Computed values

crystal & symmetry & theory & result \\
\hline
orthorhombic Y₅In & Amm2 & r²SCAN & energy above hull 94 meV/atom; cohesive energy 3.99 eV/atom; states at Fermi level 0.71 per eV per atom; unenhanced Sommerfeld coefficient 10.08 mJ/(mol K²); density 5.00 g/cm³ \\
orthorhombic SrMg₄In & Pmma & r²SCAN & energy above hull 66 meV/atom; cohesive energy 1.99 eV/atom; states at Fermi level 0.32 per eV per atom; unenhanced Sommerfeld coefficient 4.50 mJ/(mol K²); density 3.02 g/cm³ \\
tetragonal ThNi₂B₂C & I4/mmm & r²SCAN & energy above hull 0.0 meV/atom; cohesive energy 6.39 eV/atom; states at Fermi level 0.54 per eV per atom; unenhanced Sommerfeld coefficient 7.62 mJ/(mol K²); density 9.26 g/cm³; formation energy with spin-orbit coupling -0.512 eV/atom \\
tetragonal LaPd₅As & P4/mmm & r²SCAN & energy above hull 59 meV/atom; cohesive energy 4.54 eV/atom; states at Fermi level 0.38 per eV per atom; unenhanced Sommerfeld coefficient 6.23 mJ/(mol K²); density 9.93 g/cm³ \\
orthorhombic CsPtSn₂ & Cmcm & r²SCAN & energy above hull 30 meV/atom; cohesive energy 3.70 eV/atom; states at Fermi level 0.43 per eV per atom; unenhanced Sommerfeld coefficient 4.08 mJ/(mol K²); density 7.47 g/cm³; formation energy with spin-orbit coupling -0.463 eV/atom \\
tetragonal CeMn₂Si₂ & I4/mmm & r²SCAN & energy above hull 0.0 meV/atom; cohesive energy 4.56 eV/atom; states at Fermi level 0.81 per eV per atom; unenhanced Sommerfeld coefficient 9.60 mJ/(mol K²); density 5.71 g/cm³ \\
monoclinic Y₄AlAt₅ & C2/m & r2SCAN+rVV10 & energy above hull 15 meV/atom; states at Fermi level 0.41 per eV per atom; unenhanced Sommerfeld coefficient 9.6 mJ/(mol K²); density 6.56 g/cm³; formation energy with spin-orbit coupling -0.887 eV/atom \\
Sc4PdCu2Ga & R-3m & r²SCAN & energy above hull 1 meV/atom; cohesive energy 4.40 eV/atom; states at Fermi level 0.71 per eV per atom; unenhanced Sommerfeld coefficient 13.36 mJ/(mol K²); density 5.68 g/cm³ \\
trigonal Zr₃TiAs₂P₂ & P3m1 & r²SCAN & energy above hull 11 meV/atom; cohesive energy 5.71 eV/atom; states at Fermi level 0.31 per eV per atom; unenhanced Sommerfeld coefficient 5.76 mJ/(mol K²); density 5.93 g/cm³ \\
tetragonal LiScPd₂ & P4/mmm & r²SCAN & energy above hull 0.0 meV/atom; cohesive energy 4.20 eV/atom; states at Fermi level 0.33 per eV per atom; unenhanced Sommerfeld coefficient 3.12 mJ/(mol K²); density 7.05 g/cm³ \\
hexagonal Mn₆ZnGe₆ & P6/mmm & r²SCAN & energy above hull 102 meV/atom; cohesive energy 3.44 eV/atom; states at Fermi level 0.31 per eV per atom; unenhanced Sommerfeld coefficient 9.6 mJ/(mol K²); density 7.35 g/cm³ \\
hexagonal YNiGa & P6₃/mmc & r²SCAN & energy above hull 37 meV/atom; cohesive energy 4.49 eV/atom; states at Fermi level 0.76 per eV per atom; unenhanced Sommerfeld coefficient 5.40 mJ/(mol K²); density 6.51 g/cm³ \\
rhombohedral Fr₈AmO₆ & R3̄ & r2SCAN+rVV10 & energy above hull 40 meV/atom; states at Fermi level 0.09 per eV per atom; unenhanced Sommerfeld coefficient 3.3 mJ/(mol K²); density 7.89 g/cm³ \\
monoclinic CoHf₄S₈ & C2/m & r²SCAN & energy above hull 45 meV/atom; cohesive energy 5.76 eV/atom; states at Fermi level 0.30 per eV per atom; unenhanced Sommerfeld coefficient 9.2 mJ/(mol K²); density 6.55 g/cm³; formation energy with spin-orbit coupling -1.618 eV/atom \\
orthorhombic V₁₃Cr₃ & Amm2 & r²SCAN & energy above hull 14 meV/atom; cohesive energy 4.44 eV/atom; states at Fermi level 1.13 per eV per atom; unenhanced Sommerfeld coefficient 42.6 mJ/(mol K²); density 6.48 g/cm³ \\
monoclinic Mg₂Au₆Sn & C2/m & r²SCAN & energy above hull 62 meV/atom; cohesive energy 3.34 eV/atom; states at Fermi level 0.25 per eV per atom; unenhanced Sommerfeld coefficient 5.31 mJ/(mol K²); density 13.76 g/cm³; formation energy with spin-orbit coupling -0.314 eV/atom \\
monoclinic La₆Bi₃Sb₂Te & C2/m & r2SCAN+rVV10 & energy above hull 4 meV/atom; cohesive energy 4.92 eV/atom; states at Fermi level 0.24 per eV per atom; unenhanced Sommerfeld coefficient 6.7 mJ/(mol K²); density 7.16 g/cm³; formation energy with spin-orbit coupling -1.484 eV/atom \\
tetragonal CoNi₈ & I4/mmm & r²SCAN & energy above hull 95 meV/atom; cohesive energy 4.57 eV/atom; states at Fermi level 1.01 per eV per atom; unenhanced Sommerfeld coefficient 21.42 mJ/(mol K²); density 9.13 g/cm³ \\
monoclinic Zn₂Ga₅Al₅ & C2/m & r²SCAN & energy above hull 119 meV/atom; cohesive energy 2.81 eV/atom; states at Fermi level 0.35 per eV per atom; unenhanced Sommerfeld coefficient 10.0 mJ/(mol K²); density 4.93 g/cm³ \\
orthorhombic Ta₃NiRu₂ & Cmmm & r²SCAN & energy above hull 88 meV/atom; cohesive energy 7.15 eV/atom; states at Fermi level 0.54 per eV per atom; unenhanced Sommerfeld coefficient 7.68 mJ/(mol K²); density 14.6 g/cm³; formation energy with spin-orbit coupling -0.305 eV/atom \\
Y6In2C & Fm-3m & r²SCAN & energy above hull 16 meV/atom; cohesive energy 4.66 eV/atom; states at Fermi level 0.55 per eV per atom; unenhanced Sommerfeld coefficient 11.61 mJ/(mol K²); density 5.45 g/cm³ \\
Zr2NiZn6 & P-3m1 & r²SCAN & energy above hull 58 meV/atom; cohesive energy 3.04 eV/atom; states at Fermi level 0.50 per eV per atom; unenhanced Sommerfeld coefficient 10.71 mJ/(mol K²); density 7.59 g/cm³ \\
tetragonal YMg₄Au₅ & P4/mmm & r²SCAN & energy above hull 28 meV/atom; cohesive energy 3.47 eV/atom; states at Fermi level 0.36 per eV per atom; unenhanced Sommerfeld coefficient 8.4 mJ/(mol K²); density 10.46 g/cm³; formation energy with spin-orbit coupling -0.676 eV/atom \\
Sr2Rh3IrGa4 & P-4m2 & r²SCAN & energy above hull 45 meV/atom; cohesive energy 4.54 eV/atom; states at Fermi level 0.38 per eV per atom; unenhanced Sommerfeld coefficient 9.0 mJ/(mol K²); density 8.34 g/cm³; formation energy with spin-orbit coupling -0.692 eV/atom \\